| Formula | Space group | System | experimental value | Method | Result |
|---|---|---|---|---|---|
| CaSb2Br2 | R-3m | - | - | rev-vdW-DF2 | density 4.30 g/cm³ |
| BaNi2Sb2 | I4/mmm, #139 | - | - | PBEsol | density 7.54 g/cm³; states at Fermi level 0.55 per eV per atom |
| KScV3O5 | R3m, #160 | - | - | r2SCAN+U | density 4.60 g/cm³; states at Fermi level 0.202 per eV per atom |
| Ba2PdUO6 | Fm-3m, #225 | - | - | r2SCAN+U | density 7.66 g/cm³; energy above competing phases 78 meV/atom |
| I-phase Cu2MoS4 | - | - | - | r2SCAN+rVV10 | density 4.02 g/cm³; energy above competing phases 68 meV/atom; cohesive energy 4.32 eV/atom |
| LaZnIn | P63/mmc | - | - | r2SCAN | density 6.78 g/cm³; energy above competing phases 39 meV/atom; states at Fermi level 0.45 per eV per atom |
| Tl2NbOF5 | I4mm, #107 | - | - | r2SCAN+rVV10 | density 6.40 g/cm³; energy above competing phases 42 meV/atom; cohesive energy 4.79 eV/atom |
| TlP2ON3 | Ima2, #46 | - | - | r2SCAN | density 5.75 g/cm³; energy above competing phases 2 meV/atom; cohesive energy 4.54 eV/atom |
| La5NiSn2 | Fmmm, #69 | - | - | r2SCAN | density 6.54 g/cm³; cohesive energy 4.45 eV/atom; states at Fermi level 0.699 per eV per atom |
| Th3Ir2AgGa3 | P-62m | - | - | r2SCAN | density 12.14 g/cm³; energy above competing phases 22 meV/atom; cohesive energy 5.62 eV/atom; states at Fermi level 0.30 per eV per atom |
| Ba2AgO | Cmme, #67 | - | - | r2SCAN+rVV10 | density 4.89 g/cm³; cohesive energy 4.03 eV/atom; states at Fermi level 0.456 per eV per atom |
| zinc-blende ZnS | F-43m | -0.8% biaxial strain in the (001) plane | unstrained ZnS (sphalerite, F-43m): density = 4 g/cm³ (natural, 1.18 wt% Fe) | PBEsol | density 4.252 g/cm³; mean distance to the nearest neighbour 2.312 Å; shortest distance from S to its first shell of neighbours 2.312 Å; longest distance from S to its first shell of neighbours 2.312 Å |